Simulation summary

[phonons at Γ and the response to a field (r2SCAN+rVV10)] In3AsSe6 in P-1: relative permittivity εr (static, AMSET input) = 16.4, effective energy of the polar optical phonons = 20 meV
[phonons at Γ and the response to a field (r2SCAN+rVV10)] WMoS4 in Pmma, temperature: 300, carriers: electrons, doping: 19: relative permittivity εr (static, AMSET input) = 11.2, effective energy of the polar optical phonons = 43 meV
[phonons at Γ and the response to a field (r2SCAN+rVV10)] tetragonal As2I2SnZn2 in P-4m2, temperature: 600, bands: hse06, carriers: electrons, doping: 19: relative permittivity εr (static, AMSET input) = 9.5, effective energy of the polar optical phonons = 16 meV
[phonons at Γ and the response to a field (r2SCAN+rVV10)] orthorhombic SbSe2 in Cmc21: relative permittivity εr (static, AMSET input) = 104.4, effective energy of the polar optical phonons = 17 meV
[phonons at Γ and the response to a field (r2SCAN+rVV10)] Sn3S4 in C2/m: relative permittivity εr (static, AMSET input) = 36.7, effective energy of the polar optical phonons = 23 meV
[phonons at Γ and the response to a field (r2SCAN+rVV10)] cubic Au3TaTe4 in P-43m, temperature: 600, bands: hse06, carriers: holes, doping: 19: relative permittivity εr (static, AMSET input) = 10.6, effective energy of the polar optical phonons = 9 meV